Calculated properties

Task: estimate the r2SCAN+rVV10 result for P42/mmc PtS(101) on F-43m GaN(110).
Answer: work of separation 1.13 J/m², shortest distance across 1.73 Å and interface dipole 0.33 eV